PBE gives SrCaRu2O6 (I-42m) a cell volume V of 240.7 Å³ and a number of formula units Z of 2.

PBE gives CdZn<sub>6</sub>Se<sub>2</sub>Te<sub>5</sub> (R3m, No. 160) a cell volume V (hexagonal axes) of 1206 Å³, a number of formula units Z of 3 and a volume per atom of 28.70 Å³.

SevenNet-l3i5 (machine-learned potential) gives CaHfPb<sub>2</sub>O<sub>6</sub> (P4mm, No. 99) a cell volume V (10 atoms) of 152.1 Å³.

r2SCAN predicts that TmAuGe (P63mc) has a cell volume V (6 atoms) of 120.7 Å³.

HSE06 gives PbZrF<sub>6</sub> (Fm-3m, No. 225) a cell volume V of 719.5 Å³ and a number of atoms in the cell of 32.

PET-OMAD-S (machine-learned potential) gives CsPbClI<sub>2</sub> (Pmmm, No. 47) a cell volume V (5 atoms) of 210.3 Å³ and a volume per atom of 42.07 Å³.

PET-OMat-S (machine-learned potential) predicts that SbAlPAs (Cc) (remark: doubtful: it relaxed to a cell whose proportions differ from the given one's by over 8%) has a cell volume V of 387.5 Å³ and a number of atoms in the cell of 16.

r2SCAN predicts that Ca<sub>2</sub>NdFeO<sub>6</sub> (Pc, No. 7) has a cell volume V (20 atoms) of 245.6 Å³ and a volume per atom of 12.28 Å³.